Calculated properties

At the DFT (r2SCAN) level, GdGaO3 [Pnma] shows a field gradient Vzz (Gd) of -14.2 ×10²¹ V/m², a field gradient's asymmetry (Gd) of 0.04, a quadrupole coupling size (Gd) of 437 MHz, a highest NQR line (Gd) of 219 MHz, a field gradient Vzz (Ga) of 1.51 ×10²¹ V/m² and a field gradient's asymmetry (Ga) of 0.48.
At the r2SCAN+rVV10 with HSE06 band edges level, a film of AgI(110) [F-43m] on InGaSb2(100) [P-4m2] [zincblende (110)] (remark: not checked against measurements) shows a valence offset (film less substrate) of -1.25 eV and a conduction offset (film less substrate) of 0.91 eV.
According to DFT (r2SCAN), Mg2VN3 [#36] (at 300 K) has a median free path (heat carriers) of 88 nm, a median speed (heat carriers) of 4.5 km/s and a median lifetime (heat carriers) of 16 ps.
According to DFT (r2SCAN), a (1 0 -1)-oriented surface of ZrTa2C2 [#15] has a surface energy of 2.00 J/m2.
According to DFT (r2SCAN), Mg2Ni6C [#123] has an energy of formation of -0.12 eV/atom.
At the DFT (r2SCAN) level, La3Mg2Ag4 [C2/m] shows a width of hyperbolic range of 0.00 eV and a mean interband ε2 from 800 to 2500 nm of 49.
According to r2SCAN+rVV10, C2H12BI3N2 [#11] has an electron mass (along c) of 0.069 m_e and an electron mass (along b) of 10 m_e.
At the PBE0 level, Sc on Hf's site next to interstitial Cu in monoclinic HfO2 [P21/c] shows a binding energy (positive if they attract) (Sc_Hf(-1) + Cu_i(+3) → Sc_Hf–Cu_i(+2)) of 1.19 eV, a binding energy (positive if they attract) (Sc_Hf(-1) + Cu_i(+2) → Sc_Hf–Cu_i(+1)) of 0.90 eV, a binding energy (positive if they attract) (Sc_Hf(-1) + Cu_i(+1) → Sc_Hf–Cu_i(0)) of 0.51 eV and a binding energy (positive if they attract) (Sc_Hf(-1) + Cu_i(-1) → Sc_Hf–Cu_i(-2)) of 0.13 eV.
At the r2SCAN+U level, the neutral Mn vacancy in manganese metasilicate (MnSiO3) [#15] (site 4e at 0 0.74 0.25, Mn-rich) shows a change of net moment of 3 μB.
According to r2SCAN shifted to the HSE06 gap, Mn3Sc3S8 [#12] has a calculated onset above band gap of 0.14 eV, an onset of direct absorption at 10 per μm of 1.22 eV, a direct absorption at 589 nm of 10 per μm and an efficiency of an ideal solar cell 0.5 μm thick by direct absorption of 28.1 %.
At the DFT (r2SCAN) level, Sc2AuZn [#123] shows a colour CIELAB (L*) of 72, a colour CIELAB (a*) of -1, a colour CIELAB (b*) of 7 and a colour CIELAB (C*) of 7.
At the DFT (r2SCAN) level, Zr6Sb2N [#12] shows a states at Fermi level with spin-orbit coupling of 0.54 per eV per atom.